Calculated properties

Within r2SCAN+U, Sr2CoInO5 (space group Cmc21) is found to have a unit cell volume of 488.5 Å³ and a number of atoms in the cell of 36.
Within GGA-PBEsol, SnAuSb (space group Pbca, orthorhombic) is found to have a unit cell volume (Z = 8) of 593.1 Å³.
LuSbI6 (space group C2) was studied in r2SCAN+D3(BJ), where its unit cell volume equals 670.5 Å³ and its number of formula units Z equals 2.
Within HSE12s+SOC, MoNb2Ta4 (space group Cmmm, orthorhombic) is found to have a unit cell volume (Z = 2) of 251.8 Å³ and a volume per atom of 17.99 Å³.
Within r²SCAN, LaSBr (lanthanum sulfide bromide) (space group P21/c, monoclinic) is found to have a unit cell volume (12 atoms) of 361.6 Å³ and a volume per atom of 30.13 Å³.
AgAuAl2O4 (space group P-6m2) was studied in vdW-DF-C09, where its unit cell volume equals 89.82 Å³ and its number of formula units Z equals 1.
Within PW91, pyrite-type palladium disulfide is found to have a unit cell volume (Z = 4) of 211.9 Å³.
Within r²SCAN, Ir5Ni5Ba7Rb3O30 (space group P3m1, trigonal) is found to have a unit cell volume of 675.0 Å³, a number of atoms in the cell of 50 and a volume per atom of 13.50 Å³.
ZrMnO4 (space group I41md, tetragonal) was studied in r²SCAN, where its unit cell volume (Z = 4) equals 264.2 Å³.
Within r²SCAN, MgLa2GeO6 (space group Fm-3m, cubic) is found to have a unit cell volume of 462.4 Å³, a number of formula units Z of 4 and a volume per atom of 11.56 Å³.
Within TM, CuNi4Ti (space group F-43m, cubic) is found to have a unit cell volume of 277.2 Å³ and a number of formula units Z of 4.
TiSn2Se6 (space group C2/m, monoclinic) was studied in rev-vdW-DF2, where its unit cell volume equals 457.4 Å³ and its number of atoms in the cell equals 18.
Within r²SCAN, Sc2ZnO4 (space group Pnma, orthorhombic) is found to have a unit cell volume of 334.0 Å³, a number of formula units Z of 4 and a volume per atom of 11.93 Å³.
Mo3WN2 (space group Cm, monoclinic) was studied in r²SCAN, where its unit cell volume equals 289.6 Å³ and its number of formula units Z equals 4.
Within GGA-PBEsol, TaTiAl10 (space group R-3) is found to have a unit cell volume (hexagonal axes) of 575.8 Å³ and a number of formula units Z of 3.
face-centered cubic cobalt was studied in r²SCAN, where its unit cell volume equals 43.32 Å³ and its number of atoms in the cell equals 4.
Au9Ti (space group C2/m, monoclinic) was studied in r²SCAN, where its unit cell volume (20 atoms) equals 346.0 Å³.
LiNa3B4O8 (space group P1, triclinic) was studied in SevenNet-l3i5 (machine-learned potential), where its unit cell volume equals 203.1 Å³ and its number of formula units Z equals 1.
Within vdW-DF-cx, GaPdZr (space group P63/mmc, hexagonal) is found to have a unit cell volume of 101.1 Å³ and a number of formula units Z of 2.
Within PET-OMat-S (machine-learned potential), CoRuMn2Ge2 (space group P-6m2, hexagonal) is found to have a unit cell volume (6 atoms) of 79.42 Å³.
Within PET-OMat-S (machine-learned potential), SnAgNaMgS4 (space group I-4, tetragonal) is found to have a unit cell volume of 408.3 Å³ and a number of atoms in the cell of 16.
Within r2SCAN+D3(BJ)-ATM, HfMoN (space group P4/nmm) is found to have a unit cell volume (Z = 2) of 78.37 Å³ and a volume per atom of 13.06 Å³.
Within r²SCAN, Ir2La2Ge (space group C2/c, monoclinic) is found to have a unit cell volume of 441.6 Å³ and a number of formula units Z of 4.
Within SCAN, Hf4CN3 (space group Pm-3m, cubic) is found to have a unit cell volume (Z = 1) of 92.59 Å³ and a volume per atom of 11.57 Å³.
Within r²SCAN, FePt3Cu2 (space group Cmmm) is found to have a unit cell volume (Z = 4) of 327.5 Å³.
Within r2SCAN+SOC, ReGe (space group P213, cubic) is found to have a unit cell volume (Z = 4) of 117.7 Å³.
CaSb3Se6 (space group P21/m, monoclinic) was studied in r2SCAN+rVV10, where its unit cell volume equals 542.4 Å³ and its number of atoms in the cell equals 20.
CaZrO3 (calcium zirconate) (space group I4/mcm, tetragonal) was studied in GGA-PBEsol, where its unit cell volume equals 259.1 Å³ and its number of formula units Z equals 4.
NbTi2N3 (space group Fmmm, orthorhombic) was studied in MACE-MPA-0 (machine-learned potential), where its unit cell volume equals 241.0 Å³ and its number of atoms in the cell equals 24.
zinc-blende GaP (space group F-43m) was studied in PET-OMAD-S+D3(BJ) (machine-learned potential), where its unit cell volume equals 156.4 Å³, its number of atoms in the cell equals 8 and its volume per atom equals 19.55 Å³.
Cu2MoV3O8 (space group C2/m, monoclinic) was studied in PBE+U, where its unit cell volume equals 320.9 Å³ and its number of atoms in the cell equals 28.
Within optB88-vdW, In3CuK2Se6 (space group C2/c, monoclinic) is found to have a unit cell volume (96 atoms) of 2853 Å³.